Computed values

SrScO3 in Pm-3m; r²SCAN; unit cell volume (Z = 1): 68.87 Å³
Nb2CN in P4/mmm; SevenNet-l3i5 (machine-learned potential); volume of the conventional unit cell: 45.01 Å³; number of formula units Z: 1; volume per atom: 11.25 Å³
RhAu2Zn3 in P4/mmm; r²SCAN; volume of the unit cell (6 atoms): 89.04 Å³; volume per atom: 14.84 Å³
TiAg2 in P6/mmm; r2SCAN+D4; unit cell volume (Z = 1): 50.28 Å³